Calculated properties

crystal & space group & case & functional & remark & result \\
\hline
MoCuAl4 & P4/mmm & - & PBEsol & - & room-temperature resistivity 23.4 uOhm cm \\
EuRuTeO$_6$ & P-31c & - & r2SCAN & - & Te 5s orbital occupancy per atom 0.8; occupied Te 5s band center relative to the Fermi level -10.97 eV; Te 5p orbital occupancy per atom 1.3; occupied Te 5p band center relative to the Fermi level -7.52 eV; O 2p orbital occupancy per atom 4.9; occupied O 2p band center relative to the Fermi level -4.75 eV \\
tetragonal MnIr(101)/orthorhombic BaGeO$_3$(001) stack & - & - & r2SCAN+rVV10 with HSE06 band edges & this method failed a lab check: a barrier's change between two metals on one substrate & n-type Schottky barrier 0.34 eV; p-type Schottky barrier 5.16 eV \\
NbCrGe & P-62m & - & r2SCAN + SOC & - & μ$_{orb}$ of Nb (spins ∥ a) -0.008 μ_B \\
Y3Ag3SbS8 & R-3m & - & r2SCAN & - & C$_{11}$ 121 GPa; C$_{12}$ 46.6 GPa; C$_{13}$ 40.3 GPa; C$_{33}$ 71.2 GPa; C$_{44}$ 8.1 GPa; C$_{14}$ 2.4 GPa \\
C$_{18}$H$_{15}$BrF$_3$NO & P1 & - & r2SCAN+rVV10 & - & avg. Bader vol. (C) 9.8 Å^3; avg. Bader vol. (H) 6.3 Å^3; avg. Bader vol. (O) 18.7 Å^3; avg. Bader vol. (N) 13.5 Å^3; avg. Bader vol. (Br) 37.0 Å^3; avg. Bader vol. (F) 15.3 Å^3 \\
TaW5Mo2 & Pbam & - & r2SCAN & - & theoretical band gap E$_g$ 0.00 eV \\
Pa-3 PdAs2(110) on Fm-3m ZrO2(110) & - & - & r2SCAN+rVV10 & - & shortest nearest-neighbour distance across the interface 1.83 Å; interfacial dipole shift 1.72 eV \\
tetragonal V$_3$S(110)/tetragonal Ba$_2$ZrO$_4$(001) interface & - & - & r2SCAN+rVV10 & this method failed a lab check: work of separation & ideal work of separation (W$_{sep}$) 1.37 J/m2 \\
SrCa$_2$LaTe$_4$ & P2/m & - & r2SCAN+rVV10 & - & real dielectric function ε$_1$(633 nm) 4.7; imaginary permittivity ε″ at 633 nm 0.57 \\
Zr3AuN & Cmcm & - & r2SCAN & - & avg. Bader vol. (Zr) 15.4 Å^3; avg. Bader vol. (Au) 28.7 Å^3; avg. Bader vol. (N) 12.8 Å^3 \\
SiPN$_3$ & P2$_1$ & 300 K & r2SCAN & - & phonon thermal conductivity along the a axis 110 W/m·K; lattice thermal conductivity κ$_l$ in the b direction 120 W/m·K; phonon thermal conductivity parallel to c 110 W/m·K \\
BiScS$_3$ & P2$_1$/m & 300 K & r2SCAN+rVV10 & - & 50% thermal conductivity accumulation frequency 34 1/cm; 90% thermal conductivity accumulation frequency 162 1/cm \\
YPd$_4$Au$_3$ & Pmma & - & r2SCAN & - & ρ × λ (worst axis) 33.9 ×10⁻¹⁶ Ω m² \\
Ge4Te3Se & R3m & Ga on Ge's site, site 9b at 0.16 0.84 0.33 & r2SCAN+rVV10 with HSE06 band edges & - & unpaired electron count at charge +1 0.00; unpaired electron count at charge 0 1; unpaired electron count at charge -1 0.00 \\
LaScAu$_4$ & P4/mmm & - & r2SCAN & - & unscreened free-carrier plasma energy ħω_p 4.21 eV; first (lowest) plasmon energy 10.93 eV; localized surface plasmon resonance quality factor −ε$_1$/ε$_2$ at 633 nm 0.08; solar-weighted absorptance of an optically thick sample 45 %; daylight transmission at 10 nm thickness 32 %; spectral width of the indefinite-permittivity range 0.00 eV \\
Pb$_2$(SeO$_4$)F$_2$ & C2/c & n-type conduction & r2SCAN + SOC & - & maximum power factor divided by relaxation time at 300 K 13 ×10¹⁰ W/(m K² s); maximum power factor divided by relaxation time at 600 K 28 ×10¹⁰ W/(m K² s); maximum power factor divided by relaxation time at 900 K 36 ×10¹⁰ W/(m K² s) \\
Rb$_3$PbSn$_2$Cl$_9$ & P-3m1 & - & r2SCAN shifted to the HSE06 gap + SOC & - & ordinary refractive index at 589 nm 2.44; n (E ∥ c, λ = 589 nm) 2.52 \\
CoInTeO$_6$ & P312 & - & r2SCAN and r2SCAN+U & - & maximum Pockels coefficient r$_{max}$ 1.05 pm/V; (n³r)_max 13.0 pm/V; highest n³r normalized by the relative permittivity in the field direction 1.22 pm/V \\
Mg$_6$AgIn$_5$ & Cmmm & - & r2SCAN & - & Ag 4d orbital occupancy per atom 9.8; occupied Ag 4d band center relative to the Fermi level -5.25 eV; In 5s orbital occupancy per atom 1.5; occupied In 5s band center relative to the Fermi level -5.49 eV; In 5p orbital occupancy per atom 2.9; occupied In 5p band center relative to the Fermi level -2.96 eV \\
aluminium selenide & Cc & 300 K & r2SCAN & - & phonon thermal conductivity along the a axis 5.0 W/m·K; lattice thermal conductivity κ$_l$ in the b direction 4.2 W/m·K; phonon thermal conductivity parallel to c 6.9 W/m·K \\
CrTiV$_2$O$_6$ & R3 & - & r2SCAN+U & - & O 2p orbital occupancy per atom 5.0; oxygen 2p band centre (filled states only, valence band top at zero) -5.11 eV \\
C$_6$H$_8$N$_3$O$_9$PPb & P-1 & - & r2SCAN+rVV10 & - & Pb-site V$_{zz}$ -19.4 ×10²¹ V/m²; asymmetry parameter of the electric field gradient at Pb 0.16; P-site V$_{zz}$ 2.75 ×10²¹ V/m²; asymmetry parameter of the electric field gradient at P 0.33 \\
Cu$_2$GaAlO$_4$ & P-3m1 & - & r2SCAN & - & V/N 10.4 Å3/atom \\
MAX-phase Ti$_2$GeC & - & (10-10) face & r2SCAN & - & surface energy per unit area 1.83 J/m2 \\
K$_4$La$_3$NpSe$_8$ & R-3m & - & r2SCAN+rVV10 & - & ab-plane hole mass 1.9 m0; c-axis hole mass m$_h$,c 34 m0 \\
Zn$_2$SnSiAs$_4$ & I-4 & aluminum at the zinc position (Al$_{Zn}$), 2a (0, 0, 0), allowed μ$_i$ giving the lowest defect ΔH$_f$ & r2SCAN with HSE06 band edges & - & formation energy in the +1 charge state with the Fermi level at the valence band maximum -0.41 eV; formation energy in the 0 charge state with the Fermi level at the valence band maximum 0.94 eV; formation energy in the -1 charge state with the Fermi level at the valence band maximum 2.96 eV \\
amorphous Mn56Co31Hf13 & - & - & r2SCAN & a learned potential made the glass; some cells are partly ordered & c$_v$ (harmonic, 100 K) 0.213 J g⁻¹ K⁻¹; c$_v$ (harmonic, 150 K) 0.272 J g⁻¹ K⁻¹; c$_v$ (harmonic, 200 K) 0.301 J g⁻¹ K⁻¹; c$_v$ (harmonic, 250 K) 0.316 J g⁻¹ K⁻¹; c$_v$ (harmonic, 300 K) 0.324 J g⁻¹ K⁻¹; c$_v$ (harmonic, 400 K) 0.334 J g⁻¹ K⁻¹ \\
B2 TaW & - & (111) face, terminated by half a layer of W, with Ta beneath & r2SCAN & - & surface energy per unit area 3.48 J/m2 \\
Au$_5$Cu$_3$ & P4/mmm & - & HSE06 & - & theoretical band gap E$_g$ 0.00 eV \\
TcSi & P2$_1$3 & - & r2SCAN & - & energy below which phonons contribute half of the electrical resistivity at 77 K 17 meV \\
elemental fluorine & C2/m & - & HSE06+D3 & - & theoretical E$_g$ (direct) 6.150 eV \\